* InBSb2 in P-4m2, no. 115: r2SCAN cell volume 103.9 Å³, number of atoms in the cell 4, volume per atom 25.96 Å³
* CeThN3 in C2/m, no. 12: PBEsol cell volume (Z = 4) 302.2 Å³
* ordered Hg0.5Cd0.5Se0.5S0.5 in I2_12_12_1, no. 24: r2SCAN+rVV10 cell volume (16 atoms) 431.0 Å³
* ZnAl2 in Immm: MACE-MPA-0 (machine-learned potential) cell volume (6 atoms) 97.05 Å³, volume per atom 16.18 Å³
* Nb3WMo2 in Imma, no. 74: r2SCAN cell volume (Z = 4) 401.3 Å³
* Bi4O2(SO4)S3 in C2: r2SCAN+rVV10 cell volume (28 atoms) 482.4 Å³
* CuInSiTe4 in I-4, no. 82: r2SCAN+rVV10 cell volume 433.7 Å³, number of formula units Z 2
* CrFe2Pt in P4/mmm: r2SCAN cell volume (Z = 1) 52.64 Å³, volume per atom 13.16 Å³
* Au5O(BO3) in C2/c: r2SCAN cell volume (40 atoms) 626.8 Å³
* MgAs2S4 in C2/m, no. 12: r2SCAN+rVV10 cell volume 303.0 Å³, number of atoms in the cell 14, volume per atom 21.64 Å³
* Co6GeSi in P4/mmm: r2SCAN cell volume 89.52 Å³, number of formula units Z 1
* RuP4 in C2/c, no. 15: PBE cell volume (Z = 4) 322.0 Å³
* orthorhombic tridymite (SiO2) in C222_1, no. 20: SevenNet-l3i5 (machine-learned potential) cell volume 378.3 Å³, number of formula units Z 8, volume per atom 15.76 Å³
* SiH3Br in Cmc2_1, no. 36: rVV10 cell volume 335.3 Å³, number of atoms in the cell 20, volume per atom 16.76 Å³
* Bi2Te3 in P-3m1, no. 164: vdW-DF-cx cell volume (Z = 1) 173.8 Å³
* CsSbF6 in Fm-3m, no. 225: r2SCAN cell volume (Z = 4) 924.0 Å³, volume per atom 28.87 Å³
* Li2TaSbO6 in R-3, no. 148: SevenNet-0 (machine-learned potential) cell volume (hexagonal axes) 325.0 Å³, number of atoms in the cell 30
* Zn5CdS2Se4 in P1, no. 1: PBEsol cell volume (Z = 1) 266.3 Å³
* InCu2PSe4 in I-42m, no. 121: PBEsol cell volume 373.4 Å³, number of formula units Z 2, volume per atom 23.34 Å³
* MgB12C2 in Pm, no. 6: r2SCAN cell volume 119.1 Å³, number of formula units Z 1
* BiPd2ZrS6 in P2_1/m, no. 11: r2SCAN+rVV10 cell volume 1722 Å³, number of formula units Z 8, volume per atom 21.52 Å³
* HfTa2C3 in Pmmn, no. 59: r2SCAN cell volume (24 atoms) 275.8 Å³
* Ca2Al2Se5 in P-3m1, no. 164: SevenNet-l3i5+D3(BJ) (machine-learned potential) cell volume (Z = 1) 229.5 Å³
* TlScO2 in R-3m: r2SCAN+rVV10 cell volume (hexagonal axes) 182.4 Å³, number of formula units Z 3, volume per atom 15.20 Å³